Calculated properties

magnesium silicon nitride [Pna21, #33], temperature: 300; Boltzmann equation in PET-MAD, on a structure that the potential relaxed and DFT didn't; mean lattice thermal conductivity κ_L at 300 K (BTE, machine learning potential) 48.48 W/m·K; largest principal value of the lattice thermal conductivity tensor at 300 K (machine learning interatomic potential, phonon BTE) 49.54 W/m·K; smallest eigenvalue of κ_lat (ML potential, phonon BTE, T = 300 K) 46.40 W/m·K; lattice thermal conductivity anisotropy ratio κ_max/κ_min at 300 K (BTE, machine-learned potential) 1.07; directionally averaged lattice thermal conductivity κ_L of the isotopically pure crystal at 300 K from the phonon BTE with an ML potential 50.53 W/m·K; average phonon linewidth-to-frequency ratio at 300 K from the Boltzmann transport equation with a machine-learned interatomic potential 0.47 %
Mo4Al3 [I4/mmm, #139], Mn dopant on a Mo site (next to 6 Al and 8 Mo), 1 in every 20 substituted; HSE; ΔE_sub 2.13 eV
ScLaSe3 [P21/m]; MACE-MPA-0 (machine-learned potential); formation energy from the elements -1.81 eV/atom
Os2OBr8 [C2/m, #12]; r²SCAN+rVV10; volume 28.4 Å3/atom
NH3SO3 [Pbca, #61]; HSE; computed band gap E_g 7.74 eV
BaNd2S4 [Pnma, #62]; HSE (remark: 4f levels left out); computed smallest direct gap 2.46 eV; computed electronic band gap E_g with SOC included 2.44 eV
AuGaSe2 [Cc, #9]; r²SCAN+rVV10; shear modulus μ 18 GPa; Young's modulus 45 GPa
CsAg2Br2F [P21/m, #11]; r²SCAN+rVV10; occupation n_5p per Cs atom 6.0; occupied Cs 5p band centre relative to the VBM -7.54 eV; occupation n_4d per Ag atom 9.9; occupied Ag 4d band centre relative to the VBM -2.23 eV; occupation n_4p per Br atom 5.6; occupied Br 4p band centre relative to the VBM -2.38 eV
InGa2 [P63/mmc, #194]; r²SCAN; Im ε_inter at ħω = 3 eV 4.7; Im ε_inter at ħω = 5 eV 1.1
CaFeN [P4/mmm]; r²SCAN; largest local moment 2.28 μ_B; μ_0M_s 0.00 T; absolute DOS spin polarization at E_F 0.00 %; energetic preference for ferromagnetism over the lowest-lying alternative ordering -394 meV per magnetic atom
YAuP [P-6m2, #187]; SevenNet-0 (machine-learned potential); lowest zone-center optical phonon frequency (negative if imaginary) 30.31 cm^-1
monoclinic barium orthotitanate, F dopant on an O site, site multiplicity 4, Wyckoff letter e, coordinates 0.28 0.01 0.57; r²SCAN with HSE06 band edges (remark: further charges may be stable); (1+/0) charge transition level above the VBM 4.57 eV; (1+/0) charge transition level below the CBM 1.17 eV; (0/1-) charge transition level above the VBM 5.12 eV; (0/1-) charge transition level below the CBM 0.61 eV
SiTeI [C2/m, #12]; r²SCAN+rVV10; electron effective mass for density of states calculations 0.38 m_e; N_C (300 K) 6e+18 cm^-3; energy separation between the two lowest conduction bands 0.20 eV; effective mass of holes 0.58 m_e; hole DOS effective mass 0.80 m_e; 300 K effective density of valence-band states N_V 1.8e+19 cm^-3
KNbTe2 [R-3m, #166], double counting: fixed, bands: pbesol, kelvin: 600; PBEsol+DMFT at 600 K with a fixed double counting, paramagnetic; computed paramagnetic-phase band gap from dynamical mean-field theory 0.0 eV; effective mass enhancement from dynamical mean-field theory 1.90; linear specific-heat coefficient γ (DMFT, per f.u.) 9.8 mJ/(mol K²); largest dynamically screened local magnetic moment along a single axis in the paramagnetic phase (DMFT) 1.10 μ_B; max. local √⟨m_z²⟩ (DMFT) 2.10 μ_B
Li4GaSbO6 [C2]; r²SCAN+SOC; r2SCAN band gap with spin-orbit coupling 4.54 eV
film of Nb3S4 (10-10) [P63/m] on lead selenide (100) [Fm-3m]; r²SCAN+rVV10; minimum atom–atom distance between film and substrate 2.62 Å
aluminum phosphate [P21, #4], electrons in the conduction band; r²SCAN+SOC; maximum power factor divided by relaxation time at 600 K 8.7 ×10¹⁰ W/(m K² s); maximum power factor divided by relaxation time at 900 K 16 ×10¹⁰ W/(m K² s)
RhSb [P63/mmc, #194]; r²SCAN; V_zz(Rh) -3.64 ×10²¹ V/m²; EFG asymmetry (Rh) 0.00; V_zz(Sb) 9.68 ×10²¹ V/m²; EFG asymmetry (Sb) 0.00; unsigned quadrupole coupling constant (QCC) of Sb 127 MHz; highest nuclear quadrupole resonance frequency of antimony 38.1 MHz
TlInGa2F8 [P-3m1]; r²SCAN; ΔE_hull 150 meV/atom; cohesive energy (E_coh) 3.88 eV/atom; ρ_calc 3.81 g/cm^3; E_form (SOC) -2.430 eV/atom
K5Y2Si4O13F [P21/m, #11]; r²SCAN; m_e* 0.55 m_e
η-W3Co3N, double counting: fixed, kelvin: 600; r²SCAN+DMFT at 600 K with a fixed double counting; relative DMFT spectral weight of the magnetic ions at the poorer gap edge (taken as 0 for no gap or a gap set by a wide band) 0.00 %
La2YbRhO6 [P21/c, #14]; r²SCAN; volume 13.5 Å3/atom
tetraindium tritelluride [Pnnm, #58], electrons in the conduction band; r²SCAN+SOC (remark: The undoped crystal's own electrons and holes change the coefficient by 10 μV/K or more up to 10¹⁸ per cm³ at 600 K and up to 10¹⁹ at 900 K, and the second set's often at heavier doping and lower temperature too. Those values hang on the gap, and on giving electrons and holes the same relaxation time. r2SCAN usually makes a gap too narrow. HSE06 gives these bands a gap of 0.44 eV); maximum power factor divided by relaxation time at 300 K 11 ×10¹⁰ W/(m K² s); maximum power factor divided by relaxation time at 600 K 32 ×10¹⁰ W/(m K² s); maximum power factor divided by relaxation time at 900 K 50 ×10¹⁰ W/(m K² s)
WRh2 [P21/m]; r²SCAN; shear modulus μ 156 GPa; Young's modulus 402 GPa